DFT results

## BiLi3 [P63/mmc, hexagonal]
PET-OMat-S (machine-learned potential) results
conventional cell volume: 169.9 Å³
number of atoms in the cell: 8
volume per atom: 21.23 Å³

## Ge9Te4S16 [I-4, tetragonal]
DFT-r2SCAN results
conventional cell volume: 1542 Å³
number of formula units Z: 2

## IrLaC [P42/mmc, tetragonal]
DFT-r2SCAN results
conventional cell volume (6 atoms): 114.7 Å³
volume per atom: 19.12 Å³

## BiCaBa [I4/mmm, tetragonal]
r²SCAN+rVV10 results
conventional cell volume (12 atoms): 466.3 Å³

## SnLuCs [P4/nmm, tetragonal]
DFT-r2SCAN results
conventional cell volume: 251.6 Å³
number of formula units Z: 2

## HgAgI3 [Cc, monoclinic]
r²SCAN+rVV10 results
conventional cell volume: 749.6 Å³
number of atoms in the cell: 20

## β-MoGe2
PET-OMAD-S (machine-learned potential) results
conventional cell volume (Z = 2): 88.81 Å³

## InZnMg14 [Amm2, orthorhombic]
DFT-PBE results
conventional cell volume (32 atoms): 713.5 Å³
volume per atom: 22.30 Å³

## Ta4AlGe [P4/nbm]
DFT-PBE results
conventional cell volume (12 atoms): 205.2 Å³

## Sr3In3Ga2 [Cmcm]
DFT-r2SCAN results
conventional cell volume (32 atoms): 922.2 Å³

## LuIr2B2 [I4/mmm]
DFT-r2SCAN results
conventional cell volume: 130.6 Å³
number of formula units Z: 2
volume per atom: 13.06 Å³

## AlLuCl6 [C2, monoclinic]
r²SCAN+D3(BJ)-ATM+SOC results
conventional cell volume (16 atoms): 408.1 Å³

## SnGe5Si2 [Cmm2]
HSE03 results
conventional cell volume: 378.3 Å³
number of formula units Z: 2

## Bi2Nb3Ti3 [R32, rhombohedral]
DFT-PBEsol results
conventional cell volume (hexagonal axes): 440.1 Å³
number of atoms in the cell: 24

## NiIr2CoSi2 [I-4, tetragonal]
PET-OMat-S (machine-learned potential) results
conventional cell volume (Z = 4): 333.3 Å³

## Cd3SeTe2 [Pmm2, orthorhombic]
rev-vdW-DF2 results
conventional cell volume (Z = 2): 406.2 Å³

## AlZr4 [I4/m, tetragonal]
SevenNet-0 (machine-learned potential) results
conventional cell volume: 217.7 Å³
number of formula units Z: 2

## Au3CuO6 [P1, triclinic]
DFT-r2SCAN results
conventional cell volume: 124.4 Å³
number of atoms in the cell: 10

## Mo4SeTe7 [P3m1, trigonal]
rev-vdW-DF2 results
conventional cell volume: 296.7 Å³
number of formula units Z: 1
volume per atom: 24.73 Å³

## Al3IrNbTa [P63mc, hexagonal]
DFT-PBEsol results
conventional cell volume: 182.4 Å³
number of atoms in the cell: 12

## TaHfO4 [P4/mmm, tetragonal]
DFT-PBEsol results
conventional cell volume: 62.05 Å³
number of formula units Z: 1

## ZnCu2SiSeSTe2 [Cm, monoclinic]
DFT-r2SCAN results
conventional cell volume: 366.2 Å³
number of atoms in the cell: 16
volume per atom: 22.89 Å³

## Hg3CdSeTe3 [R3m, rhombohedral]
DFT-PBEsol results
conventional cell volume (hexagonal axes, 24 atoms): 790.2 Å³

## rock-salt HfC
DFT-PBEsol results
conventional cell volume: 97.93 Å³
number of atoms in the cell: 8